Computed values

[r²SCAN+U] MnTeO4 (space group P2/c): bulk modulus B0 = 140 GPa
[r²SCAN+rVV10] InIrBa2 (space group Cm): volume scaling exponent of the magnetic moment = -8.21, bulk modulus = 10.1 GPa
[r²SCAN with spin–orbit coupling] BeCu2SiSe4 (space group I-42m), electrons (remark: The undoped crystal's own electrons and holes change the coefficient by 10 μV/K or more up to 10¹⁸ per cm³ at 900 K, and the second set's often at heavier doping and lower temperature too. Those values hang on the gap, and on giving electrons and holes the same relaxation time. r2SCAN usually makes a gap too narrow. HSE06 gives these bands a gap of 1.63 eV): Seebeck coefficient at 600 K and a carrier concentration of 1e+18 cm⁻³ = -550 μV/K, Seebeck coefficient at 600 K and a carrier concentration of 1e+19 cm⁻³ = -354 μV/K, Seebeck coefficient at 600 K and a carrier concentration of 1e+20 cm⁻³ = -174 μV/K, Seebeck coefficient at 600 K and a carrier concentration of 1e+21 cm⁻³ = -79 μV/K
[hybrid DFT (HSE06)] C5H6O7U (space group P21): calculated minimum vertical gap between the valence and conduction bands = 4.52 eV, bandgap calculated with spin–orbit coupling (SOC) = 4.28 eV, calculated minimum direct band gap with spin-orbit coupling = 4.28 eV
[r²SCAN+rVV10] GaO2H(100) (Pnma) on a BaHCl(001) (P4/nmm) substrate: interface separation energy = 0.631 J m-2, shortest interatomic distance across the interface = 2.67 Å, interfacial dipole = 0.0932 eV
[r²SCAN with HSE06 band edges] Ba5Si2N6 (space group P212121), Si vacancy, site 4a at 0.19 0.38 0.15, in equilibrium with the phases into which the crystal would decompose: formation energy in the +4 charge state with the Fermi level at the valence band maximum = -0.99 eV, formation energy in the +3 charge state with the Fermi level at the valence band maximum = -0.49 eV, formation energy in the +2 charge state with the Fermi level at the valence band maximum = -0.09 eV, formation energy in the -1 charge state with the Fermi level at the valence band maximum = 4.44 eV
[DFT (r2SCAN)] Co3MnH4 (space group Pm-3m): optical absorption per unit volume of a small spherical particle in water between 400 and 700 nm = 14 μm²/μm³, optical absorption per unit volume of a small spherical particle in water between 700 and 1350 nm = 5.7 μm²/μm³
[DFT (r2SCAN)] Hf8Zr3 (space group R-3m): reflectivity for light of wavelength 450 nm = 46 %, reflectivity for light of wavelength 550 nm = 50 %, reflectivity for light of wavelength 633 nm = 59 %, reflectivity for light of wavelength 650 nm = 60 %